DFT results

We ran r2SCAN+U fit to orders, Monte Carlo on Sc3VO6 [R-3] and found that its Curie temperature by the fit to orders is 1.0 K.